At the r2SCAN level, Sr3W2N6 (strontium tungsten nitride) [#139] (remark: has imaginary modes; without LO-TO splitting) shows a highest zone-center phonon of 901 cm⁻¹.

According to r2SCAN, Fr2PaF6 (francium protactinium fluoride) [#164] has an electron effective mass of 8.00 electron masses.

According to HSE12s, ZnSe (zinc selenide) [#59] has a calculated band gap of 2.58 eV. In experiments on ZnSe (F-43m), the band gap is 2.7 eV (bulk).

At the HSE06 level, palladium diffusing interstitially in ZrO2 (zirconium oxide) (monoclinic, neutral) (remark: this method missed its lab check) shows a migration barrier (within the (1 0 0) plane) of 2.23 eV.

At the r2SCAN level, ZrTcSb (zirconium technetium antimonide) [#139] shows a plasma frequency of 3.68 eV, a rms Fermi velocity of 3.89 ×10⁵ m/s, a resistivity times mean free path of 15.4 ×10⁻¹⁶ Ω m², a lowest plasma frequency of 2.42 eV, a highest plasma frequency of 4.17 eV and a resistivity times mean free path along best axis of 12.1 ×10⁻¹⁶ Ω m².

According to r2SCAN+rVV10, LaAgBi2 [P4/nmm] has a resistivity times mean free path along worst axis of 84.9 ×10⁻¹⁶ Ω m².

At the r2SCAN level, TiNi9Sn2 [P4/mmm] shows a nearest neighbours (Ni–Ni) of 2.51 Å, a nearest neighbours (Ti–Ni) of 2.51 Å and a nearest neighbours (Ni–Sn) of 2.59 Å.

At the r2SCAN+rVV10 level, KVH3 [Pm-3m] shows a volume of 11.7 Å³ per atom.

At the PBEsol level, Pb2CdSnTe4 (lead cadmium tin telluride) [#166] shows a lowest optical phonon at the zone centre (negative if imaginary) of 40.80 cm⁻¹.

According to HSE06 + spin-orbit coupling, n-type conduction in Ba3MgNb2O9 (barium magnesium niobium oxide) [#164] has a Seebeck coefficient at 300 K (doping 1e+18 per cm³) of -498 μV/K, a Seebeck coefficient at 300 K (doping 1e+19 per cm³) of -306 μV/K, a Seebeck coefficient at 300 K (doping 1e+20 per cm³) of -164 μV/K and a Seebeck coefficient at 300 K (doping 1e+21 per cm³) of -96 μV/K.

According to r2SCAN, TlBC4N4 [#88] has an electron mass (in the ab plane) of 5.2 m_e and an electron mass (along c) of 1.5 m_e.

At the r2SCAN level, Rb5SbO4F2 [#38] shows an electron density of states mass of 0.55 m_e, an effective density of conduction states at 300 K of 1e+19 per cm³, a distance to the next conduction band of 2.07 eV, a hole mass of 5.2 m_e, a hole density of states mass of 12 m_e and an effective density of valence states at 300 K of 1e+21 per cm³.

According to r2SCAN+rVV10, ordered VTe0.5Se1.5 [#187] has a field gradient Vzz (Te) of -19.9 ×10²¹ V/m² and a field gradient's asymmetry (Te) of 0.00.

According to r2SCAN+rVV10, the (11-20) face of Zn6SbIO12 [#148] has a surface semilocal ionisation energy of 6.74 eV and a surface semilocal electron affinity of 4.82 eV.

According to r2SCAN, Mn4Fe5 intermetallic [#164] has a volume of 12.3 Å³ per atom.

According to r2SCAN+rVV10, Fd-3m C(100) on Fd-3m Gd2Ti2O7(100) has a work of separation of 1.21 J/m², a shortest distance across of 1.37 Å and an interface dipole of 0.50 eV.

According to r2SCAN+SOC, tin-site aluminum (Al_Sn) in Ti4CoSn intermetallic [#124] (substituted fraction x = 1/4) has a substitution energy of -0.51 eV.

According to r2SCAN, Mn2Ni9Pd intermetallic [#123] has a volume of 11.4 Å³ per atom.

At the r2SCAN level, HfTiSi (hafnium titanium silicide) [#189] shows a bulk modulus of 151 GPa.

At the HSE06 level, MgZnGa2S5 (magnesium zinc gallium sulfide) [#156] shows a magnetic moment of 0.00 μB per atom.

At the r2SCAN level, Ti5NbBi2 intermetallic [#139] shows an elastic constant (C11) of 196 GPa, an elastic constant (C12) of 61.1 GPa, an elastic constant (C13) of 72.7 GPa, an elastic constant (C33) of 227 GPa, an elastic constant (C44) of 53.4 GPa and an elastic constant (C66) of 42.4 GPa.

At the r2SCAN+rVV10 level, InNbOCl4 [#5] shows a hole mass (at 2° from c) of 0.33 m_e, a hole mass (along b) of 2.4 m_e and a hole mass (at 2° from the normal to the bc plane) of 4.1 m_e.

According to HSE06 + spin-orbit coupling, n-type conduction in chalcopyrite CuGaTe2 has a Seebeck coefficient at 900 K (doping 1e+18 per cm³) of -614 μV/K, a Seebeck coefficient at 900 K (doping 1e+19 per cm³) of -421 μV/K, a Seebeck coefficient at 900 K (doping 1e+20 per cm³) of -246 μV/K and a Seebeck coefficient at 900 K (doping 1e+21 per cm³) of -112 μV/K.

At the r2SCAN+U level, LaYCo2O6 (lanthanum yttrium cobalt oxide) [#26] shows a bulk over shear modulus of 1.89, a longitudinal sound speed of 7.13 km/s, a transverse sound speed of 3.97 km/s, a mean sound speed of 4.42 km/s, a Debye temperature of 597 K and a minimum lattice thermal conductivity of 1.7 W/(m K).